DFT results

## Co2PtNi8 (C2/m), (1 0 0) face, 12.3 Å slab
GGA-PBEsol results
computed E_g: 0.00 eV